Sc2MnTeO8 in Cmmm, #65 (AFM stacking of FM (110) layers) was studied in r2SCAN meta-GGA, where its ρ_calc equals 4.919 g cm⁻³ and its average nearest-neighbor distance equals 1.926 Å.

Within HSE06 hybrid DFT, Mg3CdS4 in P-43m, #215 is found to have a ρ_calc of 2.787 g cm⁻³, an average nearest-neighbor distance of 2.465 Å, a lattice parameter a of 5.717 Å, an average nearest-neighbor distance around Cd (CN = 4) of 2.541 Å and an average nearest-neighbor distance around Mg (CN = 4) of 2.454 Å.

amorphous La0.63Zr0.16Hf0.12Ti0.09O1.685 was studied in r2SCAN+rVV10 (remark: a learned potential made the glass), where its density d equals 6.31 g cm⁻³.

amorphous Sb13Te37S27Se23 was studied in r2SCAN+rVV10 (remark: a learned potential made the glass), where its density d equals 4.75 g cm⁻³.

amorphous As40Ge30Se30 was studied in r2SCAN+rVV10 (remark: a learned potential made the glass), where its density d equals 4.69 g cm⁻³.

Within r2SCAN meta-GGA, Cd2Hg2ZnSe5 in Imm2, #44 is found to have a ρ_calc of 6.489 g cm⁻³, an average nearest-neighbor distance of 2.606 Å, a lattice parameter a of 4.267 Å, a unit cell dimension b of 4.271 Å, a c-axis lattice parameter of 30.51 Å and an average nearest-neighbor distance at the 4-coordinate Se site of 2.625 Å.

amorphous Sn0.54Hf0.26Si0.12W0.08O2.08 was studied in r2SCAN+rVV10 (remark: a learned potential made the glass), where its density d equals 6.66 g cm⁻³.

Within GGA-PBEsol, cubic SnTiO3 (Pmmm initial structure) is found to have a ρ_calc of 5.998 g cm⁻³, an average nearest-neighbor distance of 2.113 Å, a lattice parameter a of 3.902 Å and a shortest interatomic distance involving Sn of 2.759 Å.